{"formula": "BiAlGeO₅", "sg": "Pbam", "xc": "r2SCAN", "nearest neighbours (Ge–O) [Å]": 1.78, "nearest neighbours (Al–O) [Å]": 1.91, "nearest neighbours (Bi–O) [Å]": 2.30}
{"formula": "intermetallic PdAuBi₄", "sg": "P2₁/c", "xc": "r²SCAN+rVV10", "nearest neighbours (Pd–Bi) [Å]": 2.76, "nearest neighbours (Au–Bi) [Å]": 2.85}
{"formula": "AgInSnTe₄ (silver indium tin telluride)", "sg": "I4̄", "xc": "r²SCAN+rVV10", "nearest neighbours (Sn–Te) [Å]": 2.78, "nearest neighbours (Ag–Te) [Å]": 2.79, "nearest neighbours (In–Te) [Å]": 2.82}
{"formula": "Ta₂PdSe₆ (tantalum palladium selenide)", "sg": "C2/m", "xc": "r²SCAN+rVV10", "nearest neighbours (Pd–Se) [Å]": 2.45, "nearest neighbours (Ta–Se) [Å]": 2.60}
{"formula": "intermetallic CoIr₂", "sg": "Cmcm", "xc": "r2SCAN", "nearest neighbours (Co–Co) [Å]": 2.58, "nearest neighbours (Co–Ir) [Å]": 2.61, "nearest neighbours (Ir–Ir) [Å]": 2.63}
{"formula": "ScAuSi (scandium gold silicide)", "sg": "P6̄m2", "xc": "r2SCAN", "nearest neighbours (Au–Si) [Å]": 2.50, "nearest neighbours (Sc–Si) [Å]": 2.81, "nearest neighbours (Sc–Au) [Å]": 2.85}
{"formula": "PbMgTeO₆", "sg": "P3̄1c", "xc": "r2SCAN", "nearest neighbours (Te–O) [Å]": 1.93, "nearest neighbours (Mg–O) [Å]": 2.05, "nearest neighbours (Pb–O) [Å]": 2.20}
{"formula": "BaYMnO₄ (barium yttrium manganese oxide)", "sg": "Pnma", "xc": "r²SCAN+U", "nearest neighbours (Mn–O) [Å]": 1.88, "nearest neighbours (Y–O) [Å]": 2.21, "nearest neighbours (Ba–O) [Å]": 2.67}
{"formula": "CuMgP₂O₇", "sg": "C2", "xc": "r2SCAN", "nearest neighbours (P–O) [Å]": 1.49, "nearest neighbours (Mg–O) [Å]": 1.96, "nearest neighbours (Cu–O) [Å]": 2.00}
{"formula": "In₅I₅Cl", "sg": "C2/m", "xc": "r²SCAN+rVV10", "nearest neighbours (In–Cl) [Å]": 3.14, "nearest neighbours (In–I) [Å]": 3.20}
{"formula": "C₁₂H₁₄N₂NiO₄", "sg": "C2/c", "xc": "r²SCAN+rVV10", "nearest neighbours (N–H) [Å]": 1.03, "nearest neighbours (H–C) [Å]": 1.08, "nearest neighbours (C–O) [Å]": 1.27, "nearest neighbours (C–C) [Å]": 1.39, "nearest neighbours (Ni–O) [Å]": 2.04}
{"formula": "intermetallic SrMgAu", "sg": "P6̄2m", "xc": "r2SCAN", "nearest neighbours (Mg–Au) [Å]": 2.88, "nearest neighbours (Sr–Au) [Å]": 3.25}